Crystal	Space group	Theory	Remark	Result
CsCrBr3	Cmcm, orthorhombic	r2SCAN+rVV10	-	total magnetic moment 0.00 μB/formula unit
BiVH6	R-3, rhombohedral	LDA+U	another spin order may be lower	M_tot per f.u. 2.0 Bohr magnetons
GdRu2SiP	I4mm	r²SCAN	-	net magnetic moment 0.00 μB per formula unit
LiTl2AlF6	P4/mmm, tetragonal	r²SCAN	-	magnetic moment 0.00 μB/formula unit
Sc6Ta2C7	Fm-3m, cubic	r²SCAN	the magnetic order is undecided	net magnetic moment 0.92 μB per formula unit
RbCu3Br2Cl2	C2, monoclinic	r2SCAN+rVV10	-	total magnetic moment 0.00 μB per formula unit
YTa3O9	Pmc21, orthorhombic	r²SCAN	-	total magnetic moment per formula unit 0.00 μB
CaNiF5	P-1, triclinic	r2SCAN+U	-	magnetic moment 0.00 μB/formula unit